Sr7Ag2Au2 (Imm2) | r2SCAN | atomic volume 36.2 Å³ per atom
Ta₂Ni₃Ge (P6₃/mmc, #194) | r2SCAN | m(Ta) 0.47 Bohr magnetons | m(Ni) 0.59 Bohr magnetons
Cs2SnI6 (Fm-3m), on the r2SCAN+rVV10 structure | HISS | calculated direct band gap 1.02 eV
dititanium nitride (Pnnm, #58), in the Hf₂N lattice | HSE06 | lowest ω_opt(Γ) (< 0 if imaginary) 111.7 cm⁻¹
NiPt2Te6 (C2/m) | r²SCAN+rVV10 | unscreened Drude ħω_p 2.88 eV | lowest of the three principal unscreened plasma energies 2.60 eV | lowest plasmon energy 18.17 eV | fraction of incident sunlight absorbed by an opaque specimen 50 % | visible transmittance T_vis at a film thickness of 10 nm 24 % | width of the energy range where the principal components of Re ε differ in sign 0.00 eV
ScZrGa₄ (Immm, #71) | r2SCAN | Im ε_inter at ħω = 0.5 eV 46 | Im ε_inter at ħω = 0.75 eV 35 | Im ε_inter at ħω = 1 eV 28 | Im ε_inter at ħω = 1.25 eV 27 | Im ε_inter at ħω = 1.5 eV 23 | Im ε_inter at ħω = 2 eV 19
YNi₂Sn₂ (C2/m, #12) | r2SCAN | stiffness coefficient c46 2.7 GPa
BaCd2Pd (Cmcm) | PET-OMat-S (machine-learned potential) | G_Hill 18.13 GPa | VRH-averaged elastic modulus E 45.72 GPa | VRH Poisson's ratio 0.261 | speed of sound (longitudinal, polycrystalline) 2.811 km/s | polycrystalline shear wave velocity 1.598 km/s | Debye temperature from elastic constants 175.4 K
Cs₂KCa₂Cl₇ (I4/mmm, #139) | r²SCAN+rVV10 | E above hull 42 meV per atom | E_coh 3.92 eV atom⁻¹ | D_calc 2.69 g/cm^3
Pd₄Si (Fdd2, #43) | r2SCAN | compression modulus 157 GPa; vs measured: Pd4Si (amorphous): bulk modulus 182 GPa (298 K, derived from measured elastic constants)
NaLa2PtO6 (P21/c) | r2SCAN | La 5d contribution to N(EF) in states per eV per La atom 0.066 | La 4f contribution to N(EF) in states per eV per La atom 0.020 | Pt 5d contribution to N(EF) in states per eV per Pt atom 1.14 | O 2p contribution to N(EF) in states per eV per O atom 0.29
CuAsN₂ (I4̄2d, #122) | PET-OMAD-S (machine-learned potential) | E_f 0.40 eV atom⁻¹